First-principles data

According to DFT (r2SCAN), orthorhombic Gd(SeO3)Cl (Pnma, #62) has a vibrational entropy (50 K) of 21.6 J/(mol K), a vibrational entropy (100 K) of 58.8 J/(mol K), a vibrational entropy (200 K) of 120.6 J/(mol K), a vibrational entropy (298 K) of 165.6 J/(mol K), a vibrational entropy (600 K) of 258.0 J/(mol K) and a vibrational entropy (1000 K) of 331.2 J/(mol K).
At the r²SCAN+rVV10 level, hexagonal LiAsF6·3H2O (P63mc, #186) shows a vibrational entropy (50 K) of 36 J/(mol K), a vibrational entropy (100 K) of 94 J/(mol K), a vibrational entropy (200 K) of 209 J/(mol K), a vibrational entropy (298 K) of 306 J/(mol K), a vibrational entropy (600 K) of 520 J/(mol K) and a vibrational entropy (1000 K) of 699 J/(mol K).
When Ni3B (Pnma) is measured, the Sommerfeld coefficient is 11.2 mJ/(mol K²) (single crystal). At the PBEsol+DMFT level, Ni3B (I-42m) shows an electronic heat capacity coefficient γ of 8.288 mJ/(mol K²).
At the r²SCAN+U+rVV10 level, trigonal Cs3Cu2MnCl9 (P-3m1, #164) shows an energy above hull of 41 meV/atom, a states at Fermi level of 0.16 per eV per atom, an unenhanced Sommerfeld coefficient of 5.7 mJ/(mol K²) and a density of 4.10 g/cm³.
At the PBEsol+DMFT level, tetragonal Zr4CoRh (P4/nmm, #129) (2/2 SL) shows an electronic heat capacity coefficient γ of 20.442 mJ/(mol K²).
According to r²SCAN+U, tetragonal MgGaVO4 (P4122, #91) has an isochoric heat capacity (50 K) of 7.7 J/(mol K), an isochoric heat capacity (100 K) of 35.7 J/(mol K), an isochoric heat capacity (200 K) of 93.8 J/(mol K), an isochoric heat capacity (298 K) of 126.7 J/(mol K), an isochoric heat capacity (600 K) of 159.6 J/(mol K) and an isochoric heat capacity (1000 K) of 169.4 J/(mol K).
According to DFT (r2SCAN), tetragonal CrTi4N5 (I4/mmm, #139) has an energy above hull of 16 meV/atom, a cohesive energy of 6.33 eV/atom, a states at Fermi level of 0.35 per eV per atom, an unenhanced Sommerfeld coefficient of 8.2 mJ/(mol K²) and a density of 5.55 g/cm³.
According to r²SCAN+rVV10, triclinic zinc hexafluoroarsenate (Zn(AsF6)2) (P-1, #2) has an isochoric heat capacity (50 K) of 58 J/(mol K), an isochoric heat capacity (100 K) of 130 J/(mol K), an isochoric heat capacity (200 K) of 234 J/(mol K), an isochoric heat capacity (298 K) of 290 J/(mol K), an isochoric heat capacity (600 K) of 346 J/(mol K) and an isochoric heat capacity (1000 K) of 364 J/(mol K).
At the DFT (r2SCAN) level, orthorhombic Y2Cu3Au (Fmmm, #69) shows an energy above hull of 47 meV/atom, a cohesive energy of 4.31 eV/atom, a states at Fermi level of 0.52 per eV per atom, an unenhanced Sommerfeld coefficient of 7.32 mJ/(mol K²), a density of 8.18 g/cm³ and a formation energy with spin-orbit coupling of -0.433 eV/atom.
According to DFT (r2SCAN), orthorhombic Ca2Ir3In9 (Cmcm, #63) has an energy above hull of 6 meV/atom, a cohesive energy of 3.80 eV/atom, a states at Fermi level of 0.39 per eV per atom, an unenhanced Sommerfeld coefficient of 13.0 mJ/(mol K²), a density of 9.38 g/cm³ and a formation energy with spin-orbit coupling of -0.430 eV/atom.
At the DFT (r2SCAN) level, orthorhombic Sc3SeS2 (Immm, #71) shows an energy above hull of 53 meV/atom, a cohesive energy of 5.42 eV/atom, a states at Fermi level of 0.53 per eV per atom, an unenhanced Sommerfeld coefficient of 7.44 mJ/(mol K²) and a density of 4.14 g/cm³.
At the DFT (r2SCAN) level, tetragonal Pt7BiSb2 (I4/mmm, #139) shows an energy above hull of 65 meV/atom, a cohesive energy of 4.92 eV/atom, a states at Fermi level of 0.28 per eV per atom, an unenhanced Sommerfeld coefficient of 6.6 mJ/(mol K²), a density of 16.13 g/cm³ and a formation energy with spin-orbit coupling of -0.119 eV/atom.
At the DFT (r2SCAN) level, triclinic CrPd6Pt2 (P-1, #2) shows an energy above hull of 21 meV/atom, a cohesive energy of 4.50 eV/atom, a states at Fermi level of 1.40 per eV per atom, an unenhanced Sommerfeld coefficient of 29.79 mJ/(mol K²), a density of 13.42 g/cm³ and a formation energy with spin-orbit coupling of -0.117 eV/atom.
According to r²SCAN+rVV10, monoclinic AlCrTe4 (P2/m, #10) has an energy above hull of 106 meV/atom, a cohesive energy of 3.23 eV/atom, a states at Fermi level of 0.64 per eV per atom, an unenhanced Sommerfeld coefficient of 9.06 mJ/(mol K²), a density of 6.02 g/cm³ and a formation energy with spin-orbit coupling of -0.318 eV/atom.
According to PBEsol+DMFT, CrIr3 (Pm-3m) (+1.5% uniaxial strain along [111], other dimensions held) has an electronic heat capacity coefficient γ of 18.996 mJ/(mol K²).
According to r²SCAN+U, rhombohedral CaMnF6 (R-3, #148) has an isochoric heat capacity (50 K) of 35.2 J/(mol K), an isochoric heat capacity (100 K) of 76.8 J/(mol K), an isochoric heat capacity (200 K) of 133.6 J/(mol K), an isochoric heat capacity (298 K) of 160.8 J/(mol K), an isochoric heat capacity (600 K) of 188.0 J/(mol K) and an isochoric heat capacity (1000 K) of 195.2 J/(mol K).
At the r²SCAN+rVV10 level, glassy SiO2–K2O–MgO (71.8 mol% SiO2, 17.6 mol% K2O, 10.6 mol% MgO) (remark: a learned potential made the glass; the cells have voids) shows a vibrational entropy at 300 K of 2.21 k_B per atom and a zero-point energy of 89.2 meV/atom.
At the DFT (r2SCAN) level, orthorhombic ScPt2Ge (Cmcm, #63) shows an energy above hull of 0.0 meV/atom, a cohesive energy of 5.86 eV/atom, a states at Fermi level of 0.28 per eV per atom, an unenhanced Sommerfeld coefficient of 2.60 mJ/(mol K²), a density of 12.67 g/cm³ and a formation energy with spin-orbit coupling of -1.016 eV/atom.
According to DFT (r2SCAN), tetragonal SrPt2B2C (I4/mmm, #139) has an energy above hull of 39 meV/atom, a cohesive energy of 6.09 eV/atom, a states at Fermi level of 0.13 per eV per atom, an unenhanced Sommerfeld coefficient of 1.86 mJ/(mol K²), a density of 10.52 g/cm³ and a formation energy with spin-orbit coupling of -0.546 eV/atom.
At the DFT (r2SCAN) level, In2SnO5 (Cmcm) shows an isochoric heat capacity (50 K) of 26.4 J/(mol K), an isochoric heat capacity (100 K) of 69.6 J/(mol K), an isochoric heat capacity (200 K) of 125.6 J/(mol K), an isochoric heat capacity (298 K) of 155.2 J/(mol K), an isochoric heat capacity (600 K) of 185.6 J/(mol K) and an isochoric heat capacity (1000 K) of 194.4 J/(mol K).
At the r²SCAN+rVV10 level, In3Te (I4/mmm) shows an energy above hull of 137 meV/atom, a cohesive energy of 2.69 eV/atom, a states at Fermi level of 0.32 per eV per atom, an unenhanced Sommerfeld coefficient of 2.96 mJ/(mol K²), a density of 6.87 g/cm³ and a formation energy with spin-orbit coupling of -0.078 eV/atom.
At the DFT (r2SCAN) level, VMnRuRh (F-43m) shows an energy above hull of 40 meV/atom, a cohesive energy of 5.28 eV/atom, a states at Fermi level of 0.25 per eV per atom, an unenhanced Sommerfeld coefficient of 2.32 mJ/(mol K²) and a density of 9.45 g/cm³.
According to PBEsol+DMFT, Ru3Ga2B2 (Cmmm) (+1.2% uniaxial strain along [001]) has an electronic heat capacity coefficient γ of 11.676 mJ/(mol K²).
At the DFT-PBEsol level, trigonal TiSi5C6 (P3m1, #156) shows a lowest optical phonon at the zone centre (negative if imaginary) of 88.32 cm⁻¹, a mean linear thermal expansion coefficient at 300 K of 1.602 10⁻⁶/K, a mean Grüneisen parameter at 300 K of 0.448, a heat capacity at constant pressure at 300 K of 174.8 J/(mol K) and an entropy at 298.15 K of 135.1 J/(mol K).
At the PBEsol+DMFT level, orthorhombic TiBrI2 (Ama2, #40) shows an electronic heat capacity coefficient γ of 53.08 mJ/(mol K²).
According to DFT (r2SCAN), RhSn4 (Ccce) has an energy above hull of 41 meV/atom, a cohesive energy of 3.90 eV/atom, a states at Fermi level of 0.40 per eV per atom, an unenhanced Sommerfeld coefficient of 4.65 mJ/(mol K²), a density of 8.26 g/cm³ and a formation energy with spin-orbit coupling of -0.199 eV/atom.
At the r²SCAN+U level, GaV2O5 (C2/c) shows a vibrational entropy (50 K) of 8.0 J/(mol K), a vibrational entropy (100 K) of 32.0 J/(mol K), a vibrational entropy (200 K) of 91.2 J/(mol K), a vibrational entropy (298 K) of 144.0 J/(mol K), a vibrational entropy (600 K) of 261.6 J/(mol K) and a vibrational entropy (1000 K) of 357.6 J/(mol K).
At the r²SCAN+U level, cubic SrCu3Mn4O12 (Im-3, #204) shows an energy above hull of 16 meV/atom, a states at Fermi level of 0.02 per eV per atom, an unenhanced Sommerfeld coefficient of 1.0 mJ/(mol K²) and a density of 6.02 g/cm³.
According to r²SCAN+rVV10, glassy Se40Sb39Ge21 (remark: a learned potential made the glass) has a vibrational entropy at 300 K of 5.21 k_B per atom and a zero-point energy of 23.3 meV/atom.
According to PBEsol+DMFT, trigonal PdNiAgIn2 (P3m1, #156) (at 4 gigapascals) has an electronic heat capacity coefficient γ of 6.795 mJ/(mol K²).
At the DFT (r2SCAN) level, orthorhombic FePd3Au2 (Cmmm, #65) shows an energy above hull of 0.0 meV/atom, a cohesive energy of 4.11 eV/atom, a states at Fermi level of 0.40 per eV per atom, an unenhanced Sommerfeld coefficient of 5.70 mJ/(mol K²), a density of 13.74 g/cm³ and a formation energy with spin-orbit coupling of -0.150 eV/atom.
At the DFT (r2SCAN) level, cubic SrRu4Sb12 (Im-3, #204) shows a heat capacity at constant pressure at 300 K of 420 J/(mol K), a specific heat at 300 K of 0.215 J/(g K) and an electrons part of heat capacity of 7 J/(mol K).